DFT results

| crystal | space group | functional | formation energy from the elements [eV atom⁻¹] |
|---|---|---|---|
| GeO3Ti | R-3, rhombohedral | r2SCAN+rVV10 | -2.5 |
| Dy2Rh3Si | R-3m, rhombohedral | DFT-PBE | -1.0 |